ordered Sn0.5Ge0.1Si0.4 [#44] by PBEsol => unit-cell volume 542.8 Å³, number of atoms in the cell 20, volume per atom 27.14 Å³
SrCoPdAl5 [Imm2] by r2SCAN => unit-cell volume 290.9 Å³, number of atoms in the cell 16, volume per atom 18.18 Å³
SrCdAsF [#129] by r2SCAN+rVV10 => unit-cell volume 166.1 Å³, number of atoms in the cell 8
SnCSi6 [R3m] by PBE => unit-cell volume (hexagonal axes, 24 atoms) 458.8 Å³, volume per atom 19.12 Å³